Calculated properties

Crystal, Symmetry, Method, Calculated Eg^SOC [eV]
monoclinic La5Sn3N, "C2/m, no. 12", HSE06 hybrid DFT, 0.00
triclinic Ta3S5, "P1, no. 1", HSE06 hybrid DFT, 0.00